Within DFT-r2SCAN, K4I2O9 (space group No. 194) is found to have a CBM effective mass of 0.75 m0.
Within DFT-r2SCAN, Ru2MnV (space group No. 225) is found to have a total magnetic moment per atom of 1.01 Bohr magnetons per atom.
La3B2 (space group No. 127) was studied in DFT-r2SCAN, where its formation enthalpy equals -0.05 eV per atom.
MnTi2GeO6 (space group R3) was studied in r²SCAN+U, where its mean Bader basin volume V_Bader of Mn equals 10.8 Å3, its mean Bader basin volume V_Bader of Ti equals 6.9 Å3, its mean Bader basin volume V_Bader of Ge equals 13.9 Å3 and its mean Bader basin volume V_Bader of O equals 13.1 Å3.
A Th interstitial (Th_i) in Th2O9P2 (space group No. 64) (in the growth regime where the defect forms most readily) was studied in r²SCAN with HSE06 band edges, where its defect formation energy at mid-gap equals 3.23 eV.
Within DFT-r2SCAN, Sc2MgAg3 (space group P-3m1) is found to have a CIELAB lightness L* of 73, a CIE 1976 a* coordinate of 4, a b* (CIELAB color) of 2 and a chroma in the CIE L*a*b* colour space of 5.
Within DFT-PBEsol, CoPt2Zn (space group P4mm) is found to have a formation enthalpy of -0.16 eV per atom.
Within DFT-r2SCAN, Ca2PdScO6 (space group P21/c) is found to have a volume magnetization μ_0M of 0.098 T and a spin polarization P at the Fermi energy of -94 %.